Calculated properties

We ran r2SCAN on the (01-12) surface plane of BiTeF (R-3m) and found that its surface energy is 0.3 J/m^2.
We ran r2SCAN on the (101) surface of YCr2Si2 (I4/mmm) (ending in half a plane of Y over Cr) and found that its surface energy is 2.0 J/m^2.
When the (150) surface plane of CaCuAl<sub>4</sub> (Cmcm) is calculated with r2SCAN+rVV10, the surface energy is 1.2 J/m^2.
We ran r2SCAN on the (013) surface plane of CoPd<sub>2</sub> (Immm) and found that its surface energy is 1.5 J/m^2.
When the (102) surface plane of BaSr<sub>2</sub>Au<sub>2</sub> (P2<sub>1</sub>/m) is calculated with r2SCAN, the surface energy is 0.5 J/m^2.
When the (110) surface plane of Ba<sub>2</sub>InGaO<sub>5</sub> (Imma) (outermost layer half a plane of InO, subsurface Ba) is calculated with r2SCAN, the surface energy is 1.3 J/m^2.
We ran r2SCAN+rVV10 on the (130) surface of Dy3Ag6Sn5 (Immm) and found that its surface energy is 1.1 J/m^2.
We ran r2SCAN on the (01-15) surface of Mn3Fe3Si2 (R3m) and found that its surface energy is 2.0 J/m^2.
We ran r2SCAN+rVV10 on the (001) surface of ScTeSe (Cmcm) (ending in ScTeSe over ScTeSe) and found that its surface energy is 0.4 J/m^2.
When the (101) surface of P4Se4 (P21/c) is calculated with r2SCAN+rVV10, the surface energy is 0.2 J/m^2.
When the (100) surface plane of Cu<sub>2</sub>HgGeSe<sub>2</sub>S<sub>2</sub> (C2) is calculated with r2SCAN, the surface energy is 0.3 J/m^2.
When the (10-10) surface plane of ordered Ba<sub>0.5</sub>Ca<sub>0.5</sub>F (R-3m) (film thickness 7.5 Å) is calculated with PBEsol, the surface energy is 0.5 J/m^2.
When the (20-1) surface of InV3O9 (C2/m) is calculated with r2SCAN+rVV10, the surface energy is 0.9 J/m^2.
We ran MACE-MPA-0 (machine-learned potential) on the (100) surface plane of Ag<sub>4</sub>Al<sub>5</sub> (P-1) (film thickness 16.1 Å) and found that its surface energy is 0.8 J/m^2.
We ran PBEsol on the (11-20) surface of ScPbIO6 (P312) (5.4 Å film) and found that its surface energy is 1.0 J/m^2.
We ran r2SCAN on the (010) surface plane of CoAl<sub>2</sub>Si<sub>2</sub> (C2/m) (outermost layer CoAl<sub>2</sub>Si<sub>2</sub>, subsurface CoAl<sub>2</sub>Si<sub>2</sub>) and found that its surface energy is 1.3 J/m^2.